Calculated properties

| compound | space group | theory | result |
|---|---|---|---|
| WRuCo2 | P4/mmm, No. 123 | PBEsol | unit cell volume (4 atoms) 48.57 Å³ |
| La3Mn2Ta2O12 | P1, No. 1 | PBE | volume of the conventional unit cell (Z = 1) 257.3 Å³ |
| GaAl2N3 | P-3m1, No. 164 | r2SCAN | conventional cell volume 103.4 Å³; number of formula units Z 2 |
| CsO | P63/mmc, No. 194 | PET-OMAD-S (machine-learned potential) | cell volume 193.3 Å³; number of atoms in the cell 8; volume per atom 24.17 Å³ |
| Mn2Ge | Pnma, No. 62 | r2SCAN | unit cell volume 179.8 Å³; number of atoms in the cell 12 |
| La2FeGaO6 | R-3, No. 148 | PBE | cell volume V (hexagonal axes) 370.1 Å³; number of atoms in the cell 30 |
| BiSb | Pnma | r2SCAN+D4 | conventional cell volume (Z = 4) 271.9 Å³ |
| Y2C3 | I-43d, No. 220 | PET-OMat-S (machine-learned potential) | unit-cell volume (Z = 8) 559.5 Å³ |
| SrCa2Ga | Cmcm, No. 63 | r2SCAN | unit-cell volume 567.2 Å³; number of atoms in the cell 16 |
| CaThO3 | Pnma, No. 62 | r2SCAN | volume of the unit cell 315.6 Å³; number of atoms in the cell 20 |
| Sr2Ag2SeSF2 | P4/nmm, No. 129 | r2SCAN+rVV10 | unit cell volume 306.2 Å³; number of atoms in the cell 16 |
| ordered Hf0.5Ti0.5O2 | P-4m2, No. 115 | r2SCAN | unit cell volume 62.35 Å³; number of atoms in the cell 6; volume per atom 10.39 Å³ |